Calculated properties

Q: What does GGA-PBE give for RuSrO2S (P4/mmm, no. 123) (remark: doubtful; another spin order may be lower)?
A: The magnetic moment per formula unit is 0.54 μB.

Task: estimate the PBE+U result for VNiSr3O7 (I4mm, no. 107) (remark: another spin order may be lower).
Answer: net moment per formula unit 0.95 μB

Q: What does r²SCAN give for CoTeO3 (Pnma)?
A: The magnetic moment is 0.00 μB per formula unit.

Task: estimate the r²SCAN result for SrS3 (P-421m, no. 113).
Answer: magnetic moment 0.00 μB per formula unit

Task: estimate the r²SCAN result for MnPdGe (Pnma) (remark: the magnetic order is undecided).
Answer: magnetic moment per formula unit 0.00 μB

Task: estimate the MS2 result for GaBeIr2 (Fm-3m, no. 225).
Answer: total magnetic moment 0.00 μB/formula unit

Q: What does GGA-PBEsol give for TiTaO4 (Cmmm, no. 65)?
A: The net magnetic moment per f.u. is 0.59 μ_B.

Task: estimate the r2SCAN+rVV10 result for HgReO3 (Pm-3m).
Answer: total spin moment per formula unit 0.00 μB

Q: What does HSE give for FeCoNiZnN (Pmmm) (remark: another spin order may be lower)?
A: The net magnetic moment is 4.20 μB/formula unit.

Q: What does r²SCAN give for SnPt7 (Fm-3m, no. 225)?
A: The net magnetic moment is 0.00 μB/formula unit.

Q: What does r²SCAN give for Li2Mg3SnTe2 (P3m1)?
A: The magnetic moment per formula unit is 0.00 μB.

Q: What does GGA-PBE give for MnMgF4 (P4/mmm, no. 123) (remark: another spin order may be lower)?
A: The net moment per formula unit is 5.00 μB.

Q: What does r²SCAN give for BePt7OsSi3 (R3m, no. 160)?
A: The total magnetic moment is 0.00 μB/formula unit.

Q: What does r²SCAN give for Ga2RuLa6 (P-62m, no. 189)?
A: The total magnetic moment is 0.00 μB per formula unit.

Task: estimate the r2SCAN+U result for CsCoF4 (P4/nmm).
Answer: total spin moment 0.00 μB per formula unit

Task: estimate the GGA-PBEsol result for VCrF6 (R-3, no. 148).
Answer: magnetic moment 5.00 μB/formula unit